With HSE06 with spin–orbit coupling, we obtain for electrons in TiSrBaO4 in I4mm a S (900 K, doping 1e+18 cm⁻³) of -635 μV/K, a S (900 K, doping 1e+19 cm⁻³) of -437 μV/K, a S (900 K, doping 1e+20 cm⁻³) of -239 μV/K and a S (900 K, doping 1e+21 cm⁻³) of -60 μV/K.

With r²SCAN with spin–orbit coupling, we obtain for holes in BiCa2 in I4/mmm (remark: The undoped crystal's own electrons and holes change the coefficient by 10 μV/K or more up to 10¹⁹ per cm³ at 300 K, up to 10²⁰ at 600 K and up to 10²¹ at 900 K, and the second set's often at heavier doping and lower temperature too. Those values, of which some even have their sign reversed, hang on the gap, and on giving electrons and holes the same relaxation time. r2SCAN usually makes a gap too narrow. HSE06 gives these bands a gap of 0.44 eV) a S (900 K, doping 1e+18 cm⁻³) of -101 μV/K, a S (900 K, doping 1e+19 cm⁻³) of -99 μV/K, a S (900 K, doping 1e+20 cm⁻³) of -69 μV/K and a S (900 K, doping 1e+21 cm⁻³) of 102 μV/K.

Calculations on holes in Bi2GeO5 in C2/c with r²SCAN with spin–orbit coupling (remark: The holes are so heavy that they may hop rather than move in bands, which the calculation assumes) yield a S (900 K, doping 1e+18 cm⁻³) of 832 μV/K, a S (900 K, doping 1e+19 cm⁻³) of 634 μV/K, a S (900 K, doping 1e+20 cm⁻³) of 436 μV/K and a S (900 K, doping 1e+21 cm⁻³) of 236 μV/K.

Calculations on holes in AuLa4LiO8 in Cmmm with HSE06 with spin–orbit coupling (remark: The holes are so heavy that they may hop rather than move in bands, which the calculation assumes) yield a S (900 K, doping 1e+18 cm⁻³) of 846 μV/K, a S (900 K, doping 1e+19 cm⁻³) of 647 μV/K, a S (900 K, doping 1e+20 cm⁻³) of 449 μV/K and a S (900 K, doping 1e+21 cm⁻³) of 251 μV/K.